DFT results

With r²SCAN, we obtain for the Ni-Zn compound NiZn5 (P-62m) an interband ε2 (0.5 eV) of 67, an interband ε2 (0.75 eV) of 34, an interband ε2 (1 eV) of 25, an interband ε2 (1.25 eV) of 17, an interband ε2 (1.5 eV) of 12 and an interband ε2 (2 eV) of 14. Calculations on the La-Pd-Au compound LaPd8Au4 (I4/mmm) with r²SCAN yield an interband ε2 (3 eV) of 15 and an interband ε2 (5 eV) of 4.8.